DFT results

With HSE06 with r²SCAN's spin-orbit shift, we obtain for PbI2/BiTeCl bilayer a calculated band gap Eg of PbI2 of 2.54 eV.